formula	space group	system	theory	remark	result
In1 Mo1 O4	C2/c, monoclinic	calculated at 300 K	r2SCAN+U	-	median group velocity of heat-carrying phonons along the direction of highest thermal conductivity 2.3 km s⁻¹; τ_median of heat carriers along the axis of largest κ 6.1 ps
V6SnGe	Amm2	-	DFT (r2SCAN)	-	electronic DOS at the Fermi energy 0.73 per eV per atom
Br2 Cd1 O2 Sr2	C2/m, monoclinic	-	DFT (PBEsol)	-	static dielectric constant ε0 11.8
SrCa5O6	C2/m	(111) surface, ending in Ca2O2 over SrCaO2, from the bulk band edges	DFT (r2SCAN)	-	surface ionisation energy 4.28 eV
B4 Nd1 Rh4	P4₂/nmc, tetragonal	-	DFT (r2SCAN)	-	volume-specific absorption cross-section σ_abs/V of a small sphere in H₂O (400–700 nm) 14 μm²/μm³; volume-specific absorption cross-section σ_abs/V of a small sphere in H₂O (700–1350 nm) 5.1 μm²/μm³
Ba2 Ir1 O6 Zn1	Fm3̄m, cubic	ε_biax = -1% in the (001) plane	DFT (PBEsol)	not the ground state	lowest ω_opt(Γ) (< 0 if imaginary) 88.80 1/cm
Ta2Co3P	P63/mmc	-	DFT (r2SCAN)	-	per-atom electron population of the occupied Ta(5d) states 4.1; DOS-weighted average of E − EF over occupied Ta 5d states -3.01 eV; per-atom electron population of the occupied Co(3d) states 7.9; DOS-weighted average of E − EF over occupied Co 3d states -2.26 eV; per-atom electron population of the occupied P(3p) states 3.7; DOS-weighted average of E − EF over occupied P 3p states -5.92 eV
Ag1 In1 Zn2	Cm, monoclinic	-	DFT (r2SCAN)	-	Zn–Zn nearest-neighbor distance 2.69 angstrom; shortest Ag–Zn bond length 2.70 angstrom; shortest Zn–In bond length 2.73 angstrom
Mo2O2(PO4)(P2O7)	C2/c	-	r2SCAN+U	-	ΔE_hull 21 meV/atom; density 2.90 g/cm3
Co1 Ga1 Mn2 (211) surface	P4₂/mnm, tetragonal	-	DFT (r2SCAN)	-	work function 4.38 eV
Ba1 Ca1 Se4 Sr2	Cmmm, orthorhombic	ε_biax = +1.5% in the (010) plane	DFT (r2SCAN)	-	static dielectric constant ε0 11.9
Cd2 Hg1 Sb4 Zn1	Pc, monoclinic	-	AMSET without the carriers' screening of phonons (r2SCAN's bands fitted to HSE06's, with spin-orbit coupling)	-	AMSET hole drift mobility at T = 600 K 121 cm²/(V s); AMSET power factor S²σ at optimal hole doping at 600 K 20.8 μW/(cm K²); AMSET-predicted Seebeck coefficient α at nh = 10¹⁹ cm⁻³ and T = 600 K 275 uV/K; maximum p-type thermoelectric figure of merit at 600 K (assumed κL) 0.75; μh (AMSET, 600 K, second-best axis) 71 cm²/(V s); hole POP scattering rate at 600 K (undoped crystal) 44.0 per ps
Ni8 Si2 Zn1 (511̄) surface	C2/m, monoclinic	without spin polarization	DFT (r2SCAN)	-	surface energy σ 1.86 J/m2
HoAl3	Pm-3m	-	DFT (r2SCAN)	-	bulk modulus K 85 GPa
columbite-type NiV₂O₆	-	-	r2SCAN+U	-	magnetization M 0.22 μ_B/atom
Bi2 Sb1 Te3	P3̄m1, trigonal	-	r2SCAN+D4	-	enthalpy of formation -0.22 eV per atom
C₆H₆AgClO₄	Cmcm, orthorhombic	-	r2SCAN+rVV10	-	mean onsite force constant of the silver atoms 38 N/m; mean onsite force constant of the hydrogen atoms 230 N/m; mean onsite force constant of the carbon atoms 780 N/m; mean onsite force constant of the oxygen atoms 333 N/m; mean onsite force constant of the chlorine atoms 1264 N/m
Tl3CeBr6	P21/c	-	r2SCAN+U	-	valence-band separation Ev1 − Ev2 within the VBM spin channel 0.00 eV; E_VBM − E_VBM(opposite spin) 0.95 eV
Ge1 Ni2 Ru2 Si3 Sr2	C2, monoclinic	+1.5% biaxial strain parallel to (001), zero out-of-plane strain	PET-OMat-S (machine-learned potential)	without LO-TO splitting	ω_max(Γ) 397 1/cm
C1 Cl2 N2 Sr2	C2/m, monoclinic	Si atom occupying a N lattice site	r2SCAN with HSE06 band edges	further charges may be stable	number of unpaired electrons in the +3 charge state 0.00; number of unpaired electrons in the 0 charge state 1; number of unpaired electrons in the -1 charge state 0.00
La3Rh6Ge5	Pmmn	-	DFT (r2SCAN)	-	per-atom electron population of the occupied La(5d) states 2.1; DOS-weighted average of E − EF over occupied La 5d states -2.75 eV; per-atom electron population of the occupied La(4f) states 0.2; DOS-weighted average of E − EF over occupied La 4f states -1.96 eV; per-atom electron population of the occupied Rh(4d) states 8.3; DOS-weighted average of E − EF over occupied Rh 4d states -2.73 eV
amorphous aluminum hafnium oxynitride (Hf/(Al+Hf) = 0.5, N/(N+O) = 0.18)	-	-	r2SCAN+rVV10	a learned potential made the glass	average Born effective charge of Al 2.88 e; average Born effective charge of Hf 4.68 e; average Born effective charge of N -2.72 e; average Born effective charge of O -2.27 e
SrZrWO6	P-31c	holes	HSE06+SOC	-	thermoelectric power at room temperature and a carrier density of 1e+18 cm⁻³ 716 uV/K; thermoelectric power at room temperature and a carrier density of 1e+19 cm⁻³ 518 uV/K; thermoelectric power at room temperature and a carrier density of 1e+20 cm⁻³ 320 uV/K; thermoelectric power at room temperature and a carrier density of 1e+21 cm⁻³ 132 uV/K
Mn2 Pt1 S6	C2/m, monoclinic	calculated at 600 K	r2SCAN+rVV10	-	phonon frequency at 50% of cumulative κ_lat (grain size 100 nm) 87 1/cm; phonon frequency at 90% of cumulative κ_lat (grain size 100 nm) 153 1/cm
cubic Y₂O₃	-	O-Al pair (Oᵢ–Al_{Y})	hybrid DFT (HSE06)	-	(2+/0) charge transition level above the VBM 1.03 eV; (2+/0) charge transition level below the CBM 4.63 eV; (0/2-) charge transition level above the VBM 2.36 eV; (0/2-) charge transition level below the CBM 3.30 eV
C₁₂H₉F₃N₂Si	P1̄, triclinic	-	r2SCAN+rVV10	-	average Bader charge of N -0.59 e; average Bader charge of H 0.08 e; average Bader charge of Si 3.25 e; average Bader charge of C -0.01 e; average Bader charge of F -0.87 e
Ba2 Ge2 Zn1	C2/m, monoclinic	-	DFT (r2SCAN)	-	volume-specific absorption cross-section σ_abs/V of a small sphere in H₂O (400–700 nm) 14 μm²/μm³; volume-specific absorption cross-section σ_abs/V of a small sphere in H₂O (700–1350 nm) 5.8 μm²/μm³
Al1 Au2 Cu2 In3 Te8	C2, monoclinic	-	CAM-B3LYP	doubtful: it includes the strain energy of another functional's geometry	enthalpy of mixing ΔH_mix from the I4̄ end members AuCuIn₂Te₄ and AuCuAl₂Te₄ 4.288 meV/atom
C₇H₉NO₆S	P1̄, triclinic	-	r2SCAN+rVV10	-	ΔE_hull 140 meV/atom; cohesive energy per atom 4.78 eV per atom; density 1.77 g/cm3
Al2 Cu2 S1 Te3	C2, monoclinic	Cu-on-Al antisite defect	r2SCAN+rVV10 with HSE06 band edges	further charges may be stable	(-/2-) charge transition level above the VBM 1.16 eV; (-/2-) charge transition level below the CBM 0.90 eV
Cl6 Rb1 Ti1 Tl2	P1̄, triclinic	-	r2SCAN+U+rVV10 shifted to the HSE06 gap	-	theoretical onset–gap separation (E_onset − E_gap) 1.62 eV; lowest photon energy with direct absorption coefficient α_dir ≥ 10 μm⁻¹ 4.72 eV; direct-transition absorption coefficient α(589 nm) 0.00 per μm; η_max of an ideal 0.5 μm thick solar cell (direct transitions only) 1.2 %
zinc-blende MgSe	-	ε_biax = +2.4% in the (001) plane	DFT (r2SCAN)	without LO-TO splitting	ω_max(Γ) 271 1/cm